[r2SCAN+rVV10] Tl2PbI4 (C2/m, #12): unit-cell volume (14 atoms) = 572.6 Å³, volume per atom = 40.90 Å³
[PET-OMAD-S (machine-learned potential)] Pd4CuGa (C2/m, #12): unit-cell volume (Z = 2) = 166.0 Å³